DFT results

Compound & Symmetry & Method & Remark & Result \\
\hline
Na$_2$ZnPtO$_4$ & No. 10 & r²SCAN & - & volume of the unit cell 87.52 Å³; number of formula units Z 1 \\
Cs2LiInCl6 & Fm-3m & PET-OMat-S (machine-learned potential) & - & volume of the unit cell (40 atoms) 1155 Å³; volume per atom 28.88 Å³ \\
GdHfTeI$_5$ & No. 10 & r²SCAN & - & volume of the unit cell (Z = 2) 684.3 Å³ \\
NiFe$_2$AlTe$_2$ & No. 194 & r²SCAN & - & volume of the unit cell (12 atoms) 243.6 Å³; volume per atom 20.30 Å³ \\
Ni$_2$Ga$_2$Sn & No. 164 & r2SCAN+rVV10 & - & volume of the unit cell 74.95 Å³; number of formula units Z 1 \\
tetragonal Na$_3$SbS$_4$ & - & r2SCAN0 & - & volume of the unit cell 371.4 Å³; number of formula units Z 2; volume per atom 23.21 Å³ \\
HgFeCl2 & C2/m & r2SCAN+U+rVV10 & - & volume of the unit cell 196.2 Å³; number of formula units Z 2 \\
VMnGa$_2$ & No. 216 & rSCAN & doubtful: a missing or small moment may come from starting with too little spin, or none & volume of the unit cell (16 atoms) 204.2 Å³; volume per atom 12.76 Å³ \\
MgGa2SnO6 & Pna21 & r²SCAN & - & volume of the unit cell 444.0 Å³; number of formula units Z 4 \\
Hg$_3$Zn$_2$Se$_2$Te$_3$ & No. 160 & HSE06 & - & volume of the unit cell (hexagonal axes) 911.5 Å³; number of formula units Z 3; volume per atom 30.38 Å³ \\
SrCa$_2$O$_3$ & No. 164 & r²SCAN & - & volume of the unit cell (6 atoms) 89.91 Å³; volume per atom 14.99 Å³ \\
TiNbP2 & P-3m1 & PBEsol+SOC & - & volume of the unit cell 61.63 Å³; number of atoms in the cell 4; volume per atom 15.41 Å³ \\
Hf$_4$Si$_3$GeS$_4$ & No. 121 & LDA & - & volume of the unit cell 384.8 Å³; number of formula units Z 2 \\
RhCo$_6$Pt & No. 123 & PBEsol & - & volume of the unit cell 91.97 Å³; number of atoms in the cell 8 \\
chalcopyrite MgSnAs$_2$ & - & PET-OMAD-S (machine-learned potential) & - & volume of the unit cell (Z = 4) 441.2 Å³; volume per atom 27.57 Å³ \\
hexagonal Na3Bi & P63/mmc & PET-OMat-S (machine-learned potential) & - & volume of the unit cell (Z = 2) 255.3 Å³ \\